Computed values

compound  symmetry  case  theory  remark  formation energy (E_F = E_g/2) [eV]
LaZnSbO  P4/nmm  C on Sb's site, in the growth that favours it most  r2SCAN with HSE06 band edges  -  2.71
rhombohedral InSe  -  V_In, 3a (0, 0, 0), allowed μ_i giving the lowest defect ΔH_f  r2SCAN+rVV10 with HSE06 band edges  further charges may be stable  1.68
barium bismuth oxide BaBi2O6  P-31m  H_i, at the chemical potentials of the host's decomposition phases  r2SCAN with HSE06 band edges  further charges may be stable  -0.42
2H-WTe2  -  Sb_Te, under the most favorable growth conditions for the defect  r2SCAN+rVV10 with HSE06 band edges  -  0.97
gallium aluminum antimonide Ga3AlSb4  P-43m  Al_Ga, under the most favorable growth conditions for the defect  r2SCAN+rVV10 with HSE06 band edges  -  0.04
Bi4Ti3O12  Pc  interstitial O, in the growth that favours it most  r2SCAN with HSE06 band edges  further charges may be stable  1.82
BeAg2SiSe4  I-4  Al_Si, under the most favorable growth conditions for the defect  r2SCAN with HSE06 band edges  -  -0.13
Ba7ZrB6O18  R-3  Zr_Ba, 3a (0, 0, 0), allowed μ_i giving the lowest defect ΔH_f  r2SCAN with HSE06 band edges  further charges may be stable  -1.20
gamma-Si3N4  Fd-3m  P_N, under the most favorable growth conditions for the defect  r2SCAN with HSE06 band edges  further charges may be stable  5.11
silver magnesium vanadium oxide AgMgVO4  Pnma  N_O, 8d (0.11, 0.55, 0.68), μ_i fixed by the compound's decomposition products  r2SCAN with HSE06 band edges  -  4.32
CaPdP2O7  Imma  Pd on Ca's site, in the growth that favours it most  r2SCAN with HSE06 band edges  further charges may be stable  0.45
AlAgGe2O6  C2/c  Mg_Al, at the chemical potentials of the host's decomposition phases  r2SCAN with HSE06 band edges  further charges may be stable  0.71
barium strontium arsenide Ba2Sr3As4  P21/c  V_As, crystallographic site 4e at (0.0, 0.11, 0.61), synthesis conditions most favoring the defect  r2SCAN+rVV10 with HSE06 band edges  further charges may be stable  0.63
β-Cu4BaS3  -  S_i, under the most favorable growth conditions for the defect  r2SCAN with HSE06 band edges  further charges may be stable; The perfect crystal gains by a distortion that a defect or a carrier set off in another calculation, so it is probably unstable at 0 K, and these numbers are for the undistorted form  1.60
magnesium aluminum selenide MgAl2Se4  R-3m  Al_Se, Wyckoff position 6c at (0, 0, 0.12), growth conditions giving the defect its lowest formation energy  r2SCAN+rVV10 with HSE06 band edges  further charges may be stable  2.68
sphalerite ZnTe  -  I_Te, under the most favorable growth conditions for the defect  r2SCAN+rVV10 with HSE06 band edges  -  0.74